{"compound": "Hg2SnI2", "space_group": "Cmmm", "method": "r2SCAN+rVV10", "Fermi-level density of states [per eV per atom]": 0.071}
{"compound": "Nb₃W₁₃", "space_group": "#38", "method": "DFT-r2SCAN", "Fermi-level density of states [per eV per atom]": 0.38}
{"compound": "Pt₇SnSi₂", "space_group": "#139", "method": "DFT-r2SCAN", "Fermi-level density of states [per eV per atom]": 0.33}
{"compound": "Ir2AgSn4", "space_group": "R-3m", "method": "DFT-r2SCAN", "Fermi-level density of states [per eV per atom]": 0.40}
{"compound": "HfTaTe4", "space_group": "P2/m", "method": "r2SCAN+rVV10", "Fermi-level density of states [per eV per atom]": 0.45}
{"compound": "La7Pt5Ag", "space_group": "Cmcm", "method": "DFT-r2SCAN", "Fermi-level density of states [per eV per atom]": 0.66}
{"compound": "ZnGa₁₄Sn", "space_group": "#123", "method": "DFT-r2SCAN", "Fermi-level density of states [per eV per atom]": 0.36}
{"compound": "PdTe", "space_group": "Imm2", "method": "DFT-r2SCAN", "Fermi-level density of states [per eV per atom]": 0.55}
{"compound": "ordered Ta₀.₅Nb₀.₅Zn₂", "space_group": "#216", "method": "DFT-r2SCAN", "Fermi-level density of states [per eV per atom]": 0.38}
{"compound": "Y₆C₂PTe₃", "space_group": "#12", "method": "DFT-r2SCAN", "Fermi-level density of states [per eV per atom]": 0.24}
{"compound": "Zr₂TiNiPd₃As₄", "space_group": "#6", "method": "DFT-r2SCAN", "Fermi-level density of states [per eV per atom]": 0.16}
{"compound": "La₂Pd₃Al₉", "space_group": "#63", "method": "DFT-r2SCAN", "Fermi-level density of states [per eV per atom]": 0.41}
{"compound": "Ag₃TcBr₆Cl₂", "space_group": "#12", "method": "r2SCAN+rVV10", "Fermi-level density of states [per eV per atom]": 0.48}
{"compound": "HoPdGa₂", "space_group": "#63", "method": "DFT-r2SCAN", "Fermi-level density of states [per eV per atom]": 0.37}
{"compound": "HfMoIr6", "space_group": "P4/mmm", "method": "DFT-r2SCAN", "Fermi-level density of states [per eV per atom]": 0.33}
{"compound": "Zr₂TaZn", "space_group": "#123", "method": "DFT-r2SCAN", "Fermi-level density of states [per eV per atom]": 1.01}
{"compound": "Hf2Zr", "space_group": "I4/mmm", "method": "DFT-r2SCAN", "Fermi-level density of states [per eV per atom]": 1.37}
{"compound": "Ag₆Te₂Se", "space_group": "#15", "method": "r2SCAN+rVV10", "Fermi-level density of states [per eV per atom]": 0.016}
{"compound": "Y₄In₅S₁₃", "space_group": "#55", "method": "DFT-r2SCAN", "Fermi-level density of states [per eV per atom]": 0.15}
{"compound": "Ti₃Pd₄Zn₄", "space_group": "#71", "method": "DFT-r2SCAN", "Fermi-level density of states [per eV per atom]": 0.23}
{"compound": "La2FePdSi4", "space_group": "Amm2", "method": "DFT-r2SCAN", "Fermi-level density of states [per eV per atom]": 0.58}
{"compound": "Y₈Ag₂In", "space_group": "#12", "method": "DFT-r2SCAN", "Fermi-level density of states [per eV per atom]": 0.55}
{"compound": "SnBi", "space_group": "#12", "method": "r2SCAN+rVV10", "Fermi-level density of states [per eV per atom]": 0.47}
{"compound": "FePd₄Zn", "space_group": "#123", "method": "DFT-r2SCAN", "Fermi-level density of states [per eV per atom]": 0.39}
{"compound": "Pd₂AuTe₄", "space_group": "#12", "method": "r2SCAN+rVV10", "Fermi-level density of states [per eV per atom]": 0.52}
{"compound": "YPd₆Cu", "space_group": "#123", "method": "DFT-r2SCAN", "Fermi-level density of states [per eV per atom]": 0.89}
{"compound": "CoAuSb₆", "space_group": "#12", "method": "r2SCAN+rVV10", "Fermi-level density of states [per eV per atom]": 0.53}
{"compound": "ScTaSbO₆", "space_group": "#102", "method": "DFT-r2SCAN", "Fermi-level density of states [per eV per atom]": 0.16}
{"compound": "EuHAsO₄", "space_group": "#13", "method": "DFT-r2SCAN", "Fermi-level density of states [per eV per atom]": 0.13}
{"compound": "Sr4SnSbO", "space_group": "Cmcm", "method": "r2SCAN+rVV10", "Fermi-level density of states [per eV per atom]": 0.48}
{"compound": "V₇Ru₆B₈", "space_group": "#175", "method": "DFT-r2SCAN", "Fermi-level density of states [per eV per atom]": 0.40}
{"compound": "Pd₅AgS", "space_group": "#123", "method": "DFT-r2SCAN", "Fermi-level density of states [per eV per atom]": 0.44}